Simulation summary

Calculations on n-type conduction in hexagonal magnesium sulphide in P6_3mc with r²SCAN with spin–orbit coupling yield a Seebeck coefficient at 900 K (doping 1e+18 per cm³) of -490 μV/K, a Seebeck coefficient at 900 K (doping 1e+19 per cm³) of -297 μV/K and a Seebeck coefficient at 900 K (doping 1e+20 per cm³) of -146 μV/K.

With r²SCAN with spin–orbit coupling, we obtain for holes in K4UO5 in P-1 (remark: The holes are so heavy that they may hop rather than move in bands, which the calculation assumes) a Seebeck coefficient at 900 K (doping 1e+18 per cm³) of 823 μV/K, a Seebeck coefficient at 900 K (doping 1e+19 per cm³) of 625 μV/K, a Seebeck coefficient at 900 K (doping 1e+20 per cm³) of 426 μV/K and a Seebeck coefficient at 900 K (doping 1e+21 per cm³) of 224 μV/K.

With r²SCAN with spin–orbit coupling, we obtain for hole transport in orthorhombic yttrium oxyfluoride in Fddd a Seebeck coefficient at 900 K (doping 1e+18 per cm³) of 842 μV/K, a Seebeck coefficient at 900 K (doping 1e+19 per cm³) of 644 μV/K, a Seebeck coefficient at 900 K (doping 1e+20 per cm³) of 445 μV/K and a Seebeck coefficient at 900 K (doping 1e+21 per cm³) of 249 μV/K.

Calculations on n-type conduction in orthorhombic LaMgB3O7 in Cmme with r²SCAN with spin–orbit coupling yield a Seebeck coefficient at 900 K (doping 1e+18 per cm³) of -798 μV/K, a Seebeck coefficient at 900 K (doping 1e+19 per cm³) of -600 μV/K, a Seebeck coefficient at 900 K (doping 1e+20 per cm³) of -402 μV/K and a Seebeck coefficient at 900 K (doping 1e+21 per cm³) of -201 μV/K.

Calculations on hole transport in cubic strontium aluminum niobate in Fm-3m with HSE06 with spin–orbit coupling yield a Seebeck coefficient at 900 K (doping 1e+18 per cm³) of 836 μV/K, a Seebeck coefficient at 900 K (doping 1e+19 per cm³) of 638 μV/K, a Seebeck coefficient at 900 K (doping 1e+20 per cm³) of 440 μV/K and a Seebeck coefficient at 900 K (doping 1e+21 per cm³) of 243 μV/K.

Calculations on electrons in CsAuF4 in Immm with HSE06 with spin–orbit coupling yield a Seebeck coefficient at 900 K (doping 1e+18 per cm³) of -790 μV/K, a Seebeck coefficient at 900 K (doping 1e+19 per cm³) of -591 μV/K, a Seebeck coefficient at 900 K (doping 1e+20 per cm³) of -392 μV/K and a Seebeck coefficient at 900 K (doping 1e+21 per cm³) of -190 μV/K.

Calculations on n-type conduction in trigonal HfP2O6F2 in P-3m1 with HSE06 with spin–orbit coupling yield a Seebeck coefficient at 900 K (doping 1e+18 per cm³) of -676 μV/K, a Seebeck coefficient at 900 K (doping 1e+19 per cm³) of -478 μV/K, a Seebeck coefficient at 900 K (doping 1e+20 per cm³) of -281 μV/K and a Seebeck coefficient at 900 K (doping 1e+21 per cm³) of -100 μV/K.

Calculations on holes in orthorhombic-I ZrO2 in Pbca with r²SCAN with spin–orbit coupling yield a Seebeck coefficient at 900 K (doping 1e+18 per cm³) of 856 μV/K, a Seebeck coefficient at 900 K (doping 1e+19 per cm³) of 657 μV/K, a Seebeck coefficient at 900 K (doping 1e+20 per cm³) of 459 μV/K and a Seebeck coefficient at 900 K (doping 1e+21 per cm³) of 265 μV/K.

With HSE06 with spin–orbit coupling, we obtain for n-type conduction in hexagonal ZnMoN2 in P6_3/mmc a Seebeck coefficient at 900 K (doping 1e+18 per cm³) of -616 μV/K, a Seebeck coefficient at 900 K (doping 1e+19 per cm³) of -513 μV/K, a Seebeck coefficient at 900 K (doping 1e+20 per cm³) of -318 μV/K and a Seebeck coefficient at 900 K (doping 1e+21 per cm³) of -146 μV/K.

Calculations on hole transport in monoclinic BaSn2S3 in P2_1/m with r²SCAN with spin–orbit coupling yield a Seebeck coefficient at 900 K (doping 1e+18 per cm³) of 608 μV/K, a Seebeck coefficient at 900 K (doping 1e+19 per cm³) of 410 μV/K, a Seebeck coefficient at 900 K (doping 1e+20 per cm³) of 217 μV/K and a Seebeck coefficient at 900 K (doping 1e+21 per cm³) of 54 μV/K.

With HSE06 with spin–orbit coupling, we obtain for hole transport in monoclinic Ta2PdS6 in C2/m a Seebeck coefficient at 900 K (doping 1e+18 per cm³) of 38 μV/K, a Seebeck coefficient at 900 K (doping 1e+19 per cm³) of 81 μV/K, a Seebeck coefficient at 900 K (doping 1e+20 per cm³) of 180 μV/K and a Seebeck coefficient at 900 K (doping 1e+21 per cm³) of 36 μV/K.

Calculations on n-type conduction in monoclinic SrAuScTe3 in P2_1/m with HSE06 with spin–orbit coupling yield a Seebeck coefficient at 900 K (doping 1e+18 per cm³) of -167 μV/K, a Seebeck coefficient at 900 K (doping 1e+19 per cm³) of -343 μV/K and a Seebeck coefficient at 900 K (doping 1e+20 per cm³) of -175 μV/K.

With r²SCAN with spin–orbit coupling, we obtain for holes in CaBi2Se4 in R-3m (remark: The undoped crystal's own electrons and holes change the coefficient by 10 μV/K or more up to 10¹⁸ per cm³ at 600 K and up to 10¹⁹ at 900 K, and the second set's often at heavier doping and lower temperature too. Those values, of which some even have their sign reversed, hang on the gap, and on giving electrons and holes the same relaxation time. r2SCAN usually makes a gap too narrow. HSE06 gives these bands a gap of 0.58 eV) a Seebeck coefficient at 900 K (doping 1e+19 per cm³) of 227 μV/K, a Seebeck coefficient at 900 K (doping 1e+20 per cm³) of 186 μV/K and a Seebeck coefficient at 900 K (doping 1e+21 per cm³) of 85 μV/K.

Calculations on electrons in BaTiSe3 in P63/mmc with HSE06 with spin–orbit coupling yield a Seebeck coefficient at 900 K (doping 1e+18 per cm³) of -11 μV/K, a Seebeck coefficient at 900 K (doping 1e+19 per cm³) of -15 μV/K, a Seebeck coefficient at 900 K (doping 1e+20 per cm³) of -47 μV/K and a Seebeck coefficient at 900 K (doping 1e+21 per cm³) of -64 μV/K.

Calculations on hole transport in orthorhombic Ba2SrTi3O9 in Cmm2 with HSE06 with spin–orbit coupling yield a Seebeck coefficient at 900 K (doping 1e+18 per cm³) of 771 μV/K, a Seebeck coefficient at 900 K (doping 1e+19 per cm³) of 573 μV/K, a Seebeck coefficient at 900 K (doping 1e+20 per cm³) of 376 μV/K and a Seebeck coefficient at 900 K (doping 1e+21 per cm³) of 190 μV/K.

With r²SCAN with spin–orbit coupling, we obtain for n-type conduction in orthorhombic ordered Hg0.5Zn0.5Te in Pmn2_1 (remark: The undoped crystal's own electrons and holes change the coefficient by 10 μV/K or more up to 10¹⁸ per cm³ at 900 K, and the second set's often at heavier doping and lower temperature too. Those values hang on the gap, and on giving electrons and holes the same relaxation time. r2SCAN usually makes a gap too narrow. HSE06 gives these bands a gap of 0.69 eV) a Seebeck coefficient at 900 K (doping 1e+18 per cm³) of -171 μV/K and a Seebeck coefficient at 900 K (doping 1e+19 per cm³) of -124 μV/K.